{"formula": "ScMoSbO6", "sg": "P-6m2", "xc": "r²SCAN+rVV10", "net magnetic moment [μB/formula unit]": 0.00}
{"formula": "MgCoTi2O6", "sg": "R3", "xc": "PBE+U", "remark": "doubtful: the run may have ended in a false, metastable or unconverged electronic or spin state; other calculations of this phase find no net moment", "total spin moment per formula unit [μB]": 3.0}
{"formula": "BaS9", "sg": "C2", "xc": "r²SCAN", "total magnetic moment [μB/formula unit]": 0.00}
{"formula": "cubic double perovskite Sr2MnMoO6", "sg": "Fm-3m", "xc": "LDA+U", "remark": "other calculations of this phase find no net moment", "net magnetic moment [μB per formula unit]": 4.98}
{"formula": "MgVF6", "sg": "Fm-3m", "xc": "r²SCAN+SOC", "remark": "another spin order may be lower", "total magnetization per formula unit [μB]": 1.00}
{"formula": "Ca3Bi", "sg": "Pm-3m", "xc": "GGA-PBE", "total magnetic moment [μB per formula unit]": 0.00}
{"formula": "Ra2LaI2Br5", "sg": "P21/m", "xc": "r²SCAN+rVV10", "magnetic moment [μB/formula unit]": 0.00}
{"formula": "BaCa(O2)2", "sg": "C2/m", "xc": "r²SCAN+rVV10", "net magnetic moment [μB/formula unit]": 0.00}